First-principles data

SevenNet-0 (machine-learned potential) predicts that TaMoC2 (space group R3m) has a C44 of 84.89 GPa, a νH of 0.371, a longitudinal wave speed cL in a polycrystal of 6.261 km s⁻¹, a vt (polycrystal) of 2.837 km s⁻¹ and an elastic Debye temperature θD of 426.8 K. PET-OMat-S (machine-learned potential) gives Ni2 Zn3 Zr1 (space group #191) a C44 of 63.38 GPa, a νH of 0.290, a longitudinal wave speed cL in a polycrystal of 5.306 km s⁻¹, a vt (polycrystal) of 2.886 km s⁻¹ and an elastic Debye temperature θD of 394.2 K. PET-OMat-S (machine-learned potential) predicts that TiIr2RhAl4 (space group R-3m) (remark: not the ground state) has a C44 of 57.58 GPa, a νH of 0.346, a longitudinal wave speed cL in a polycrystal of 5.187 km s⁻¹, a vt (polycrystal) of 2.514 km s⁻¹ and an elastic Debye temperature θD of 347.0 K. PET-MAD-S 1.6 (machine-learned potential) predicts that CsNa2TaS4 (space group I-42m) has a C44 of 7.58 GPa, a νH of 0.318, a longitudinal wave speed cL in a polycrystal of 3.270 km s⁻¹, a vt (polycrystal) of 1.688 km s⁻¹ and an elastic Debye temperature θD of 182.0 K. PET-MAD-S 1.6 (machine-learned potential) gives F6 Na2 Ti1 (space group #162) a C44 of 38.55 GPa, a νH of 0.281, a longitudinal wave speed cL in a polycrystal of 5.292 km s⁻¹, a vt (polycrystal) of 2.922 km s⁻¹ and an elastic Debye temperature θD of 415.8 K. PET-OMat-S (machine-learned potential) predicts that Sc4PtAuAg6 (space group I4mm) has a C44 of 47.82 GPa, a νH of 0.327, a longitudinal wave speed cL in a polycrystal of 4.007 km s⁻¹, a vt (polycrystal) of 2.030 km s⁻¹ and an elastic Debye temperature θD of 255.1 K. r2SCAN+rVV10 gives S1 Te7 W4 (space group #156) a C44 of 18.31 GPa and a νH of 0.187. DFT-HSE06 gives Ca1 Pd2 Zr1 (space group #123) a C44 of 23.18 GPa, a νH of 0.322, a longitudinal wave speed cL in a polycrystal of 4.244 km s⁻¹, a vt (polycrystal) of 2.175 km s⁻¹ and an elastic Debye temperature θD of 263.7 K. PET-MAD-S 1.6 (machine-learned potential) gives Al1 Ga1 Po1 Te4 (space group #82) a C44 of 15.33 GPa, a νH of 0.152, a longitudinal wave speed cL in a polycrystal of 2.650 km s⁻¹, a vt (polycrystal) of 1.698 km s⁻¹ and an elastic Debye temperature θD of 172.4 K. SevenNet-0+D3(BJ) (machine-learned potential) gives Cd2InSbO6 (space group R3) (on the lattice of Mg2InSbO6) a C44 of 56.78 GPa, a νH of 0.411, a longitudinal wave speed cL in a polycrystal of 6.190 km s⁻¹, a vt (polycrystal) of 2.411 km s⁻¹ and an elastic Debye temperature θD of 361.6 K. MACE-MPA-0 (machine-learned potential) predicts that Ir3 Ru3 W2 (space group #164) (fixed Nb2Ir3Ru3 cell) has a C44 of 151.2 GPa, a νH of 0.269, a longitudinal wave speed cL in a polycrystal of 5.740 km s⁻¹, a vt (polycrystal) of 3.229 km s⁻¹ and an elastic Debye temperature θD of 433.3 K. PET-OMat-S (machine-learned potential) gives In1 Mn1 Zr2 (space group #123) a C44 of 23.46 GPa, a νH of 0.351, a longitudinal wave speed cL in a polycrystal of 4.468 km s⁻¹, a vt (polycrystal) of 2.141 km s⁻¹ and an elastic Debye temperature θD of 266.9 K. HSEsol predicts that MgScCu2 (space group Fm-3m) has a C44 of 50.74 GPa, a νH of 0.302, a longitudinal wave speed cL in a polycrystal of 5.166 km s⁻¹, a vt (polycrystal) of 2.749 km s⁻¹ and an elastic Debye temperature θD of 363.4 K. PET-MAD-S 1.6 (machine-learned potential) predicts that HgInAt4 (space group I-4) (remark: doubtful: it relaxed to a cell whose proportions differ from the given one's by over 8%) has a C44 of 5.47 GPa, a νH of 0.388, a longitudinal wave speed cL in a polycrystal of 1.332 km s⁻¹, a vt (polycrystal) of 0.570 km s⁻¹ and an elastic Debye temperature θD of 53.89 K. PET-MAD-S 1.6 (machine-learned potential) gives Ca1 Cd1 K2 Sb2 (space group #115) a C44 of 10.46 GPa, a νH of 0.243, a longitudinal wave speed cL in a polycrystal of 3.262 km s⁻¹, a vt (polycrystal) of 1.901 km s⁻¹ and an elastic Debye temperature θD of 192.5 K. SevenNet-0 (machine-learned potential) gives V4MgC2Sb (space group P-6m2) a C44 of 27.60 GPa, a νH of 0.326, a longitudinal wave speed cL in a polycrystal of 5.013 km s⁻¹, a vt (polycrystal) of 2.548 km s⁻¹ and an elastic Debye temperature θD of 357.0 K.